Computed values

- CsHgF3 [Pm-3m], on the lattice of CsCdF3: optB88-vdW (remark: doubtful) hole effective mass (harmonic mean over directions) 0.799 m_e
- zinc-blende InP [F-43m, #216]: PBE hole effective mass (harmonic mean over directions) 0.127 m_e; vs expt.: hole mass 0.64 m_e
- tetragonal MgZnCl4 [P-4m2, #115], under uniaxial strain of -1% in the [110] direction: rev-vdW-DF2 (remark: doubtful) hole effective mass (harmonic mean over directions) 1.696 m_e
- GaAl2N3 [I4/mmm], +2% uniaxial strain along [100]: PBE hole effective mass (harmonic mean over directions) 0.700 m_e
- cubic CdF2: WC hole effective mass (harmonic mean over directions) 2.755 m_e
- PbCdS2 [P3m1], at 3 GPa: PBE (remark: doubtful) hole effective mass (harmonic mean over directions) 0.740 m_e
- cubic KTaO3 [Pm-3m, #221], pressurized to 15 GPa: PBE (remark: doubtful) hole effective mass (harmonic mean over directions) 1.346 m_e
- orthorhombic Ba3ZrTi2O9 [Cmmm, #65], under uniaxial strain of +1.6% in the [100] direction, other dimensions fixed: PBE hole effective mass (harmonic mean over directions) 1.351 m_e, strain-induced change in total energy 2.884 meV per atom, tension-positive uniaxial stress 4.451 GPa
- ZnSiCS [P3m1]: RPBE hole effective mass (harmonic mean over directions) 0.559 m_e
- Au2S [Pn-3m], at 1 GPa: rSCAN hole effective mass (harmonic mean over directions) 0.470 m_e
- wurtzite BeTe [P63mc]: LDA hole effective mass (harmonic mean over directions) 0.347 m_e
- cubic Pb2MgWO6 [Fm-3m, #225], in the unit cell of Ba2MgWO6: PBEsol (remark: doubtful) hole effective mass (harmonic mean over directions) 0.766 m_e
- antifluorite Li2Se [Fm-3m], +1% biaxial strain in the (001) plane: LDA hole effective mass (harmonic mean over directions) 0.545 m_e, strain-induced change in total energy 0.719 meV per atom, mean biaxial stress (tension positive) 0.802 GPa
- orthorhombic NaLaZr2O6 [Imm2, #44]: r²SCAN (remark: doubtful) hole effective mass (harmonic mean over directions) 1.948 m_e
- orthorhombic SrSnO3 [Pnma, #62], under uniaxial strain of -1% in the [010] direction: PBE hole effective mass (harmonic mean over directions) 2.013 m_e, strain-induced change in total energy 0.881 meV per atom, tension-positive uniaxial stress -1.948 GPa
- trigonal H2CdO2 [P-3m1, #164]: LDA hole effective mass (harmonic mean over directions) 1.037 m_e